## Sb4Te3 [R-3m], valence-band holes
HSE06 with spin–orbit coupling results
Seebeck coefficient α for a doping density of 1e+18/cm³ at 900 K: 11 μV/K
Seebeck coefficient α for a doping density of 1e+19/cm³ at 900 K: 28 μV/K
Seebeck coefficient α for a doping density of 1e+20/cm³ at 900 K: 109 μV/K
Seebeck coefficient α for a doping density of 1e+21/cm³ at 900 K: 39 μV/K

## CHf2N4 [P-3m1], valence-band holes
r2SCAN with spin–orbit coupling results
Seebeck coefficient α for a doping density of 1e+18/cm³ at 900 K: 757 μV/K
Seebeck coefficient α for a doping density of 1e+19/cm³ at 900 K: 559 μV/K
Seebeck coefficient α for a doping density of 1e+20/cm³ at 900 K: 361 μV/K
Seebeck coefficient α for a doping density of 1e+21/cm³ at 900 K: 175 μV/K